r²SCAN gives trigonal AgPtSbO6 (P-31c, #163) a log moment slope with log volume of -4.39 and a hydrostatic bulk modulus of 104 GPa.
r²SCAN predicts that tetragonal CrMnAs (P4/nmm, #129) has a log moment slope with log volume of 0.70 and a hydrostatic bulk modulus of 68.9 GPa.
r²SCAN predicts that Mn2Pd8In (C2/m) has a log moment slope with log volume of 0.33 and a hydrostatic bulk modulus of 157 GPa.
r²SCAN gives orthorhombic Ti6AlBi (Amm2, #38) a log moment slope with log volume of 5.25 and a hydrostatic bulk modulus of 107 GPa.